DFT results

Ta4WC4 (space group I4/m) / PBE / net moment: 0.00 μB per formula unit
Pt2SBr2 (space group I-4m2) / HSE06+D3 / net moment per formula unit: 0.00 μB
CoIrPt8 (space group P4/m) / rVV10 (remark: another spin order may be lower) / total magnetic moment: 3.85 μB per formula unit
Mn3Pt2Si (space group I-42d) / PBE / total spin moment per formula unit: 0.00 μB